Calculations on Na2AgPdF6 in P1 with DFT (r2SCAN) yield a total magnetic moment of 1.0 μB/formula unit.
With rev-vdW-DF2, we obtain for TiTaSe4 in P2/m a M_tot per f.u. of 0.00 μ_B.
Calculations on IrMoO6 in Pn-3 with r²SCAN+U yield a magnetic moment per formula unit of 0.00 μB.
With r²SCAN+rVV10, we obtain for Pd2ZrO6 in P-31m a net moment per formula unit of 0.00 μB.
With r²SCAN+U, we obtain for the lead iron oxide PbFe2O4 in I-4, #82 a magnetic moment of 0.00 μB/formula unit.
Calculations on diiron arsenide in P4/nmm, #129 with DFT (r2SCAN) yield a magnetic moment per formula unit of 0.00 μB.
With HSEsol, we obtain for alpha-germanium telluride in R3m, #160 a magnetic moment of 0.00 μB/formula unit.
Calculations on BaAuBi in F-43m with DFT (r2SCAN) yield a magnetic moment per formula unit of 0.00 μB.
With DFT (r2SCAN), we obtain for NbWFe4 intermetallic in P6_3mc, #186 a net moment per formula unit of 10.19 μB.
Calculations on the zinc gold oxide ZnAu2O4 in I4_1/amd, #141 with r²SCAN+U yield a total spin moment of 0.00 μB per formula unit.
With r²SCAN+rVV10, we obtain for the sodium calcium bismuth chloride NaCaBiCl6 in Imm2, #44 a magnetic moment per formula unit of 0.00 μB.
Calculations on LiGaSi2N4 in Pc with DFT (r2SCAN) yield a magnetic moment per formula unit of 0.00 μB.